DFT results

Q: What does HSE06+D3(BJ) give for Zr2SnS2Se4 (P3m1)?
A: The unit-cell volume (9 atoms) is 207.9 Å³.

Task: estimate the DFT-PBEsol result for SnPb4S2Te3 (No. 107).
Answer: unit-cell volume (20 atoms) 600.6 Å³

Task: estimate the r2SCAN+U result for NaPuO2(CO3) (P63/mmc).
Answer: unit-cell volume 204.0 Å³, number of atoms in the cell 16 and volume per atom 12.75 Å³

Task: estimate the PET-OMat-S (machine-learned potential) result for Zn3CuO (No. 221).
Answer: unit-cell volume 70.67 Å³ and number of formula units Z 1

Q: What does DFT-PBEsol give for Mg2Zn4Se4STe (No. 8)?
A: The unit-cell volume is 575.2 Å³ and the number of formula units Z is 2.

Q: What does MACE-MPA-0 (machine-learned potential) give for TaW (No. 12)?
A: The unit-cell volume is 204.9 Å³, the number of atoms in the cell is 12 and the volume per atom is 17.07 Å³.

Q: What does DFT-PBEsol give for WTaMoRu5 (No. 8)?
A: The unit-cell volume is 230.4 Å³ and the number of atoms in the cell is 16.

Task: estimate the DFT-PBEsol result for PbMnF6 (No. 166).
Answer: unit-cell volume (hexagonal axes) 303.3 Å³ and number of formula units Z 3

Q: What does r2SCAN+U give for Li3TiV2O6 (No. 2)?
A: The unit-cell volume (Z = 1) is 108.4 Å³.

Q: What does r2SCAN-L give for AlIrZn2 (No. 119)?
A: The unit-cell volume (8 atoms) is 111.5 Å³.

Q: What does DFT (r2SCAN) give for SrP2TeO8 (No. 14)?
A: The unit-cell volume is 635.5 Å³ and the number of atoms in the cell is 48.

Task: estimate the MACE-MPA-0 (machine-learned potential) result for CdZrSb2 (P3m1).
Answer: unit-cell volume (4 atoms) 123.1 Å³ and volume per atom 30.78 Å³